{"formula": "pyrite-type FeSe2", "case": "(111) facet, terminated by half a plane of Fe, with Se beneath, from the bulk band edges", "xc": "DFT-r2SCAN", "surface EA [eV]": 5.21}
{"formula": "IrV5", "sg": "#65", "xc": "DFT-r2SCAN", "volume [A^3/atom]": 13.2}
{"formula": "NiSrBa3", "sg": "#221", "xc": "DFT-r2SCAN", "elastic constant C11 [GPa]": 24.6, "elastic constant C12 [GPa]": 9.5, "elastic constant C44 [GPa]": 10.0}
{"formula": "YSi2 (101) (I41/amd) deposited on Bi2O3 (10-1) (P21/c)", "xc": "r2SCAN+rVV10 with HSE06 band edges", "remark": "this method failed a lab check: a barrier's change between two metals on one substrate", "p-type SBH [eV]": 2.56}
{"formula": "film of In (101) on ZrSiO4 (100)", "xc": "r2SCAN+rVV10", "remark": "this method failed a lab check: a work of adhesion's change between two substrates", "interface separation energy [J m⁻²]": 0.560, "W_adh (upper limit 2 × metal surface energy) [J m⁻²]": 0.558, "contact angle θ [deg]": 85.4}
{"formula": "Pd(NO3)2", "sg": "P21/c", "case": "(001) surface, ending in O over O, from the bulk band edges", "xc": "r2SCAN+rVV10", "valence band maximum below the vacuum level [eV]": 7.04}
{"formula": "CdCuTl2Br6", "sg": "#87", "xc": "r2SCAN+rVV10", "size of the spin moment per copper atom with spin-orbit interaction included [μB]": 0.47}
{"formula": "PbBa2O2S2", "sg": "#11", "xc": "DFT-PBEsol", "remark": "doubtful", "m_e* [m_0]": 0.41}
{"formula": "alpha-WP2", "xc": "DFT-r2SCAN", "electrical resistivity at 300 K [uOhm cm]": 49.0}
{"formula": "C10H8N2O7P2Sn3", "sg": "#2", "xc": "r2SCAN+rVV10 shifted to the HSE06 gap", "589 nm refractive index along an indicatrix axis inclined at 23° to a": 1.93, "index of refraction at 46° to the b-axis for a wavelength of 589 nm": 2.00, "n (λ = 589 nm, E at 33° to c)": 2.05}
{"formula": "Ni2CoMgC", "sg": "#123", "xc": "DFT (LDA)", "volume [A^3/atom]": 10.3}
{"formula": "ZrGe2", "sg": "#63", "case": "(131) facet", "xc": "r2SCAN+rVV10", "vacuum work function [eV]": 4.36}